Simulation summary

Task: estimate the DFT (PBEsol) result for Pd2CoNi (C2/m).
Answer: bulk elastic modulus 212 GPa

Task: estimate the r2SCAN meta-GGA result for CsGaCl3 (#225).
Answer: bulk elastic modulus 23 GPa

Q: What does MACE-MPA-0 (machine-learned potential) give for CoNiCu5 (#15)?
A: The bulk elastic modulus is 145 GPa.

Q: What does r2SCAN meta-GGA give for Pd4S (tetrapalladium sulfide) (#114)?
A: The bulk elastic modulus is 157 GPa.

Q: What does r2SCAN meta-GGA give for NbFeAl (Imma)?
A: The bulk elastic modulus is 162 GPa.

Q: What does r²SCAN+rVV10 give for CuSe6F2 (P-1)?
A: The bulk elastic modulus is 22 GPa.

Q: What does r2SCAN meta-GGA give for cubic lithium bismuthide (#225)?
A: The bulk elastic modulus is 30 GPa.

Q: What does r²SCAN+rVV10 give for C14H11KO4 (#15)?
A: The bulk elastic modulus is 15 GPa.

Q: What does r²SCAN+rVV10 give for WMoSeS3 (#156)?
A: The bulk elastic modulus is 57 GPa.

Task: estimate the r2SCAN meta-GGA result for YMnAl5 (#123).
Answer: bulk elastic modulus 80 GPa

Q: What does r2SCAN meta-GGA give for Ru3IrO8 (#71)?
A: The bulk elastic modulus is 265 GPa.

Q: What does vdW-DF2 give for VMo3 (#225) (at a pressure of 5 GPa)?
A: The bulk elastic modulus is 235 GPa.

Task: estimate the r2SCAN meta-GGA result for BaSr2Zn9 (#166).
Answer: bulk elastic modulus 48 GPa

Q: What does DFT (PBE) give for tetragonal tungsten disilicide (#139)?
A: The bulk elastic modulus is 219 GPa.
Experimentally, it has a bulk modulus of 222 GPa.

Task: estimate the r2SCAN meta-GGA result for La2ScIn3 (#123).
Answer: bulk elastic modulus 56 GPa

Task: estimate the PET-OMAD-S (machine-learned potential) result for RbI (rubidium iodide) (#194).
Answer: bulk elastic modulus 11 GPa
When RbI (rocksalt, Fm-3m) is measured, the bulk modulus is 10.6 GPa (293 K).

Q: What does r2SCAN meta-GGA give for Cu2NiSnS4 (copper nickel tin sulfide) (#5)?
A: The bulk elastic modulus is 76 GPa.

Q: What does r2SCAN meta-GGA give for CaY4 (#87)?
A: The bulk elastic modulus is 34 GPa.

Task: estimate the r²SCAN+rVV10 result for C8H12O2 (P21).
Answer: bulk elastic modulus 13 GPa

Q: What does r2SCAN meta-GGA give for Na2SiO3 (sodium metasilicate) (#36)?
A: The bulk elastic modulus is 69 GPa.

Q: What does r²SCAN+rVV10 give for RbKCuP (#62)?
A: The bulk elastic modulus is 22 GPa.

Task: estimate the r²SCAN+U result for GaCrO3 (#15).
Answer: bulk elastic modulus 192 GPa

Q: What does r2SCAN meta-GGA give for HfSn(PO4)2 (#12)?
A: The bulk elastic modulus is 67 GPa.

Q: What does PET-OMat-S (machine-learned potential) give for Y2AgCu3 (#99)?
A: The bulk elastic modulus is 80 GPa.